According to DFT (PBEsol), MgY2InO (#123) has a conventional cell volume of 107.1 Å³ and a number of formula units Z of 1.